Simulation summary

Calculations on rhombohedral WTe₂ in R3̄m, #166 with r²SCAN+rVV10 yield a total magnetic moment per atom of 0.00 μ_B/atom.